DFT results

DFT (r2SCAN) predicts that cubic Tm6Zn23 (space group Fm-3m, No. 225) has an average net Bader charge per Tm atom of 1.38 e and an average net Bader charge per Zn atom of -0.35 e.